DFT results

GeSSe in Cmmm by DFT (LDA) → unit cell volume (Z = 4) 285.0 Å³, volume per atom 23.75 Å³
W7Al2 in P-3m1 by DFT (r2SCAN) → volume of the unit cell (9 atoms) 140.7 Å³
ilmenite-type cadmium titanium oxide by DFT (PBEsol) → volume of the unit cell (hexagonal axes, Z = 6) 352.5 Å³
SnSiGe₂ in P4̄m2 by MACE-MPA-0 (machine-learned potential) → unit cell volume 99.98 Å³, number of formula units Z 1